DFT results

| compound | space group | system | theory | remark | result |
|---|---|---|---|---|---|
| orthorhombic Ga3La2Si | Fmmm | - | r²SCAN | - | electrons per atom (filled shells, Ga 4p) 2.2; band centre from the Fermi level (filled shells, Ga 4p) -2.72 eV; electrons per atom (filled shells, Si 3p) 2.8; band centre from the Fermi level (filled shells, Si 3p) -3.00 eV |
| rhombohedral PuSe8Tl4Y3 | R-3m | - | r²SCAN+rVV10 | - | hole mass (along c) 50 m_e |
| Cd4SnSe5 | I4/mmm | +2% uniaxial strain along [110] | PET-MAD-S 1.6 (machine-learned potential) | without LO-TO splitting | highest zone-center phonon 168 cm-1 |
| tetragonal Mn2V3 | P4/mmm | - | r²SCAN | - | plasma frequency 3.84 eV; rms Fermi velocity 3.59 ×10⁵ m/s; resistivity times mean free path 13.4 ×10⁻¹⁶ Ω m²; lowest plasma frequency 2.78 eV; highest plasma frequency 4.28 eV; resistivity times mean free path along best axis 10.8 ×10⁻¹⁶ Ω m² |
| monoclinic BaBr6Hg2 | C2/c | - | r²SCAN+rVV10 | - | energy above hull 60 meV/atom; cohesive energy 2.55 eV/atom; density 5.52 g/cm³; formation energy with spin-orbit coupling -1.151 eV/atom |
| K5TeSe2 | I4/m | - | r²SCAN with independent particles and HSE06's gap, where absorption reaches 1 per μm | by direct transitions alone, 1.27 eV above the indirect gap | photon energy at which absorption reaches 1 per μm 2.20 eV |
| Pm-3m MgAu(111) grown on I4_1/a SrWO4(001) | - | - | r²SCAN+rVV10 | this method failed a lab check: work of separation | work of separation 0.94 J/m² |
| monoclinic C9H12O5 | P2_1 | - | r²SCAN+rVV10 | - | electron mass (along a) 1.8 m_e; electron mass (along b) 2.2 m_e |